First-principles data

tetragonal SnO, substitutional Na impurity at the Sn site next to a substitutional Ga impurity at the Sn site / DFT-HSE06 (remark: shallow levels aren't counted) / highest stable charge: 0 e / lowest stable charge: -2 e